According to OFR2, RhPtCuAl (Pmmm) has a unit-cell volume (Z = 1) of 52.83 Å³.